DFT results

PET-OMat-S (machine-learned potential) predicts that Mn4Co8ZnIn3 in Pm-3m has a unit cell volume (16 atoms) of 204.6 Å³.

PBEsol gives monoclinic KRbAl2S4 in Pm a unit cell volume of 240.0 Å³ and a number of formula units Z of 1.